C$_7$H$_5$ClN$_4$O (P2$_1$/c) by r2SCAN+rVV10 → C 2p PDOS per atom integrated over occupied states 2.8, normalized first moment of the occupied C 2p projected density of states about the VBM -4.60 eV, H 1s PDOS per atom integrated over occupied states 0.7, normalized first moment of the occupied H 1s projected density of states about the VBM -5.40 eV, O 2p PDOS per atom integrated over occupied states 4.5, normalized first moment of the occupied O 2p projected density of states about the VBM -2.85 eV
CoBaO$_2$Cl (Cmcm) by r2SCAN+U → Cl 3p PDOS per atom integrated over occupied states 5.8, normalized first moment of the occupied Cl 3p projected density of states about the VBM -1.82 eV
In$_2$Zn$_3$Au$_8$ (Cmmm) by DFT-r2SCAN → In 5p PDOS per atom integrated over occupied states 2.3, occupied In 5p band center relative to the Fermi level -3.60 eV
K$_2$S$_2$O$_5$ (P2$_1$/m) by DFT-r2SCAN → K 3p PDOS per atom integrated over occupied states 6.0, normalized first moment of the occupied K 3p projected density of states about the VBM -12.26 eV, S 3p PDOS per atom integrated over occupied states 2.1, normalized first moment of the occupied S 3p projected density of states about the VBM -5.99 eV, O 2p PDOS per atom integrated over occupied states 4.8, normalized first moment of the occupied O 2p projected density of states about the VBM -3.72 eV
C12H10Cl2HgN4 (P-1) by r2SCAN+rVV10 → Hg 5d PDOS per atom integrated over occupied states 9.9, normalized first moment of the occupied Hg 5d projected density of states about the VBM -5.22 eV, C 2p PDOS per atom integrated over occupied states 2.8, normalized first moment of the occupied C 2p projected density of states about the VBM -4.68 eV, N 2p PDOS per atom integrated over occupied states 3.2, normalized first moment of the occupied N 2p projected density of states about the VBM -4.36 eV
ZrSc$_5$Sb$_6$ (C2/m) by r2SCAN+rVV10 → Sc 3d PDOS per atom integrated over occupied states 1.8, occupied Sc 3d band center relative to the Fermi level -2.47 eV, Zr 4d PDOS per atom integrated over occupied states 3.0, occupied Zr 4d band center relative to the Fermi level -2.81 eV, Sb 5s PDOS per atom integrated over occupied states 1.6, occupied Sb 5s band center relative to the Fermi level -9.72 eV
SnTiScC (P$\bar{3}$m1) by DFT-r2SCAN → Sc 3d PDOS per atom integrated over occupied states 1.8, occupied Sc 3d band center relative to the Fermi level -2.39 eV, Ti 3d PDOS per atom integrated over occupied states 2.8, occupied Ti 3d band center relative to the Fermi level -2.47 eV, Sn 5s PDOS per atom integrated over occupied states 1.5, occupied Sn 5s band center relative to the Fermi level -7.44 eV
Sc2HfGa6 (P6/mmm) by DFT-r2SCAN → Ga 4p PDOS per atom integrated over occupied states 2.3, occupied Ga 4p band center relative to the Fermi level -3.98 eV
AuCuCa$_2$As$_2$ (P$\bar{6}$m2) by DFT-r2SCAN → Cu 3d PDOS per atom integrated over occupied states 9.8, occupied Cu 3d band center relative to the Fermi level -3.68 eV, Au 5d PDOS per atom integrated over occupied states 9.5, occupied Au 5d band center relative to the Fermi level -5.92 eV, As 4s PDOS per atom integrated over occupied states 1.7, occupied As 4s band center relative to the Fermi level -12.03 eV
Pd$_3$NiTi$_2$ZrAs$_4$ (Pm) by DFT-r2SCAN → Zr 4d PDOS per atom integrated over occupied states 3.0, occupied Zr 4d band center relative to the Fermi level -3.03 eV, Ti 3d PDOS per atom integrated over occupied states 2.9, occupied Ti 3d band center relative to the Fermi level -2.24 eV, Ni 3d PDOS per atom integrated over occupied states 8.9, occupied Ni 3d band center relative to the Fermi level -2.16 eV
TlGdS2 (R-3m) by r2SCAN+rVV10 → Tl 6s PDOS per atom integrated over occupied states 1.9, normalized first moment of the occupied Tl 6s projected density of states about the VBM -4.49 eV, Tl 6p PDOS per atom integrated over occupied states 0.9, Gd 5d PDOS per atom integrated over occupied states 1.8, Gd 4f PDOS per atom integrated over occupied states 7.1, normalized first moment of the occupied Gd 4f projected density of states about the VBM -4.73 eV
VMg$_4$O$_5$ (I4/m) by r2SCAN+U → V 3d PDOS per atom integrated over occupied states 3.6, normalized first moment of the occupied V 3d projected density of states about the VBM -1.12 eV, O 2p PDOS per atom integrated over occupied states 5.4, normalized first moment of the occupied O 2p projected density of states about the VBM -4.99 eV
Yb$_2$SiO$_7$C (P$\bar{1}$) by DFT-r2SCAN → C 2p PDOS per atom integrated over occupied states 1.4, normalized first moment of the occupied C 2p projected density of states about the VBM -6.28 eV, O 2p PDOS per atom integrated over occupied states 4.9, normalized first moment of the occupied O 2p projected density of states about the VBM -2.92 eV
Rh$_6$CrW (P$\bar{6}$m2) by DFT-r2SCAN → W 5d PDOS per atom integrated over occupied states 4.7, occupied W 5d band center relative to the Fermi level -3.56 eV, Cr 3d PDOS per atom integrated over occupied states 4.9, occupied Cr 3d band center relative to the Fermi level -2.32 eV, Rh 4d PDOS per atom integrated over occupied states 8.2, occupied Rh 4d band center relative to the Fermi level -3.28 eV
AgCrTi (P4/nmm) by DFT-r2SCAN → Ti 3d PDOS per atom integrated over occupied states 2.9, occupied Ti 3d band center relative to the Fermi level -1.59 eV, Cr 3d PDOS per atom integrated over occupied states 5.1, occupied Cr 3d band center relative to the Fermi level -2.16 eV, Ag 4d PDOS per atom integrated over occupied states 9.8, occupied Ag 4d band center relative to the Fermi level -5.18 eV
PdZr$_2$Ge$_2$ (C2/m) by DFT-r2SCAN → Zr 4d PDOS per atom integrated over occupied states 3.1, occupied Zr 4d band center relative to the Fermi level -2.21 eV, Pd 4d PDOS per atom integrated over occupied states 9.2, occupied Pd 4d band center relative to the Fermi level -4.05 eV, Ge 4s PDOS per atom integrated over occupied states 1.3, occupied Ge 4s band center relative to the Fermi level -9.50 eV
HfZr2IrAu2Al3 (Amm2) by DFT-r2SCAN → Hf 5d PDOS per atom integrated over occupied states 3.0, occupied Hf 5d band center relative to the Fermi level -2.46 eV, Zr 4d PDOS per atom integrated over occupied states 3.0, occupied Zr 4d band center relative to the Fermi level -2.20 eV, Ir 5d PDOS per atom integrated over occupied states 8.0, occupied Ir 5d band center relative to the Fermi level -3.34 eV
Al$_2$GaCuSc$_4$ (R$\bar{3}$m) by DFT-r2SCAN → Sc 3d PDOS per atom integrated over occupied states 1.9, occupied Sc 3d band center relative to the Fermi level -1.80 eV, Cu 3d PDOS per atom integrated over occupied states 9.7, occupied Cu 3d band center relative to the Fermi level -3.08 eV, Ga 4s PDOS per atom integrated over occupied states 1.2, occupied Ga 4s band center relative to the Fermi level -6.75 eV
PdIrLa$_2$As$_2$O$_2$ (P$\bar{4}$m2) by DFT-r2SCAN → Pd 4d PDOS per atom integrated over occupied states 9.0, occupied Pd 4d band center relative to the Fermi level -4.00 eV, As 4s PDOS per atom integrated over occupied states 1.6, occupied As 4s band center relative to the Fermi level -12.10 eV, As 4p PDOS per atom integrated over occupied states 3.5, occupied As 4p band center relative to the Fermi level -4.34 eV
CeTlNa$_2$I$_6$ (R3) by r2SCAN+U → I 5p PDOS per atom integrated over occupied states 5.4, normalized first moment of the occupied I 5p projected density of states about the VBM -1.42 eV
BaBi4O6Br2 (I4/mmm) by r2SCAN+rVV10 → Ba 5p PDOS per atom integrated over occupied states 5.9, occupied Ba 5p band center relative to the Fermi level -10.27 eV, Bi 6s PDOS per atom integrated over occupied states 1.7, occupied Bi 6s band center relative to the Fermi level -9.96 eV, Bi 6p PDOS per atom integrated over occupied states 1.5, occupied Bi 6p band center relative to the Fermi level -4.63 eV
MnCr2TaO8 (Cmmm) by r2SCAN+U → O 2p PDOS per atom integrated over occupied states 4.9, normalized first moment of the occupied O 2p projected density of states about the VBM -3.68 eV
IrNiBaAs$_2$ (I$\bar{4}$m2) by DFT-r2SCAN → Ba 5p PDOS per atom integrated over occupied states 6.0, occupied Ba 5p band center relative to the Fermi level -14.12 eV, Ni 3d PDOS per atom integrated over occupied states 8.8, occupied Ni 3d band center relative to the Fermi level -2.40 eV, Ir 5d PDOS per atom integrated over occupied states 8.0, occupied Ir 5d band center relative to the Fermi level -3.56 eV
Fe$_4$Mn$_9$O$_{24}$ (Cm) by r2SCAN+U → Mn 3d PDOS per atom integrated over occupied states 4.8, normalized first moment of the occupied Mn 3d projected density of states about the VBM -4.50 eV, Fe 3d PDOS per atom integrated over occupied states 5.7, normalized first moment of the occupied Fe 3d projected density of states about the VBM -5.82 eV, O 2p PDOS per atom integrated over occupied states 4.9, normalized first moment of the occupied O 2p projected density of states about the VBM -3.43 eV